compound; symmetry; theory; plasma energy in r2SCAN [eV]; resistivity at 300 K of a square wire 8 nm wide in r2SCAN [μΩ cm]; phonon-limited resistivity at 77 K by Ziman's formula in r2SCAN [μΩ cm]; Drude lifetime of the electrons at 300 K in r2SCAN [fs]; rise of the phonon-limited resistivity with temperature at 300 K [% per K]; ratio of the highest to the lowest resistivity by direction in r2SCAN
trigonal ScZr4B4C3; #156; r2SCAN; 2.78; 61.0; 2.56; 12.7; 0.505; 2.62